First-principles data

[DFT (PBE)] orthorhombic FeCoPt (#44): total spin moment = 4.75 μB/formula unit